First-principles data

[r2SCAN with HSE06 band edges] chalcopyrite magnesium germanium arsenide, Li atom occupying a Mg lattice site, in the growth that favours it most: formation energy with Fermi level at valence band top (charge 0) = 1.23 eV, formation energy with Fermi level at valence band top (charge -1) = 1.26 eV
[r2SCAN with HSE06 band edges] trigonal SnGa₅La₃O₁₄ (No. 150), Ga antisite on the Sn site, in the growth that favours it most (remark: By its imaginary polar vibration the perfect crystal would distort at 0 K, and these numbers are for the undistorted form): formation energy with Fermi level at valence band top (charge +2) = -0.53 eV, formation energy with Fermi level at valence band top (charge 0) = 1.50 eV, formation energy with Fermi level at valence band top (charge -1) = 2.83 eV